{"compound": "W2SeS3", "space_group": "P-6m2", "system": "electrons", "method": "HSE06 + SOC", "S (900 K, doping 1e+18 cm⁻³) [μV K⁻¹]": -678, "S (900 K, doping 1e+19 cm⁻³) [μV K⁻¹]": -488, "S (900 K, doping 1e+20 cm⁻³) [μV K⁻¹]": -294, "S (900 K, doping 1e+21 cm⁻³) [μV K⁻¹]": -128}
{"compound": "Bi2Ni2HfMg", "space_group": "I-42d", "system": "electron transport", "method": "HSE06 + SOC", "S (900 K, doping 1e+18 cm⁻³) [μV K⁻¹]": 17, "S (900 K, doping 1e+19 cm⁻³) [μV K⁻¹]": -39, "S (900 K, doping 1e+20 cm⁻³) [μV K⁻¹]": -277, "S (900 K, doping 1e+21 cm⁻³) [μV K⁻¹]": -156}
{"compound": "Ag3In(PO4)2", "space_group": "C2/m", "system": "holes", "method": "HSE06 + SOC", "S (900 K, doping 1e+18 cm⁻³) [μV K⁻¹]": 787, "S (900 K, doping 1e+19 cm⁻³) [μV K⁻¹]": 589, "S (900 K, doping 1e+20 cm⁻³) [μV K⁻¹]": 390, "S (900 K, doping 1e+21 cm⁻³) [μV K⁻¹]": 188}
{"compound": "Na2B2O4(OH)4·6H2O", "space_group": "P-1", "system": "electrons", "method": "HSE06 + SOC", "S (900 K, doping 1e+18 cm⁻³) [μV K⁻¹]": -720, "S (900 K, doping 1e+19 cm⁻³) [μV K⁻¹]": -522, "S (900 K, doping 1e+20 cm⁻³) [μV K⁻¹]": -324, "S (900 K, doping 1e+21 cm⁻³) [μV K⁻¹]": -132}
{"compound": "GeSb2Te4", "space_group": "R3m", "system": "electron transport", "method": "HSE06 + SOC", "S (900 K, doping 1e+18 cm⁻³) [μV K⁻¹]": 15, "S (900 K, doping 1e+19 cm⁻³) [μV K⁻¹]": 2, "S (900 K, doping 1e+20 cm⁻³) [μV K⁻¹]": -85, "S (900 K, doping 1e+21 cm⁻³) [μV K⁻¹]": -112}
{"compound": "cubic HfP2O7", "space_group": "Pa-3", "system": "electron transport", "method": "HSE06 + SOC", "S (900 K, doping 1e+18 cm⁻³) [μV K⁻¹]": -719, "S (900 K, doping 1e+19 cm⁻³) [μV K⁻¹]": -521, "S (900 K, doping 1e+20 cm⁻³) [μV K⁻¹]": -324, "S (900 K, doping 1e+21 cm⁻³) [μV K⁻¹]": -133}
{"compound": "rhombohedral GaLaO3", "system": "electron transport", "method": "r2SCAN + SOC", "S (900 K, doping 1e+18 cm⁻³) [μV K⁻¹]": -551, "S (900 K, doping 1e+19 cm⁻³) [μV K⁻¹]": -354, "S (900 K, doping 1e+20 cm⁻³) [μV K⁻¹]": -172, "S (900 K, doping 1e+21 cm⁻³) [μV K⁻¹]": -67}
{"compound": "Zn2CuSr2P3", "space_group": "P63/mmc", "system": "p-type carriers", "method": "HSE06 + SOC", "S (900 K, doping 1e+18 cm⁻³) [μV K⁻¹]": 334, "S (900 K, doping 1e+19 cm⁻³) [μV K⁻¹]": 393, "S (900 K, doping 1e+20 cm⁻³) [μV K⁻¹]": 205, "S (900 K, doping 1e+21 cm⁻³) [μV K⁻¹]": 39}